Calculated properties

When MgNi2F6 (space group P-31m) is calculated with r2SCAN+U, the isochoric heat capacity (50 K) is 19.8 J/(mol K), the isochoric heat capacity (100 K) is 72.9 J/(mol K), the isochoric heat capacity (200 K) is 152.1 J/(mol K), the isochoric heat capacity (298 K) is 185.4 J/(mol K), the isochoric heat capacity (600 K) is 213.3 J/(mol K) and the isochoric heat capacity (1000 K) is 220.5 J/(mol K).
When Co2NbGa (space group Fm-3m) is calculated with r2SCAN meta-GGA, the isochoric heat capacity (50 K) is 16.0 J/(mol K), the isochoric heat capacity (100 K) is 54.8 J/(mol K), the isochoric heat capacity (200 K) is 84.4 J/(mol K), the isochoric heat capacity (298 K) is 92.4 J/(mol K), the isochoric heat capacity (600 K) is 98.0 J/(mol K) and the isochoric heat capacity (1000 K) is 99.2 J/(mol K).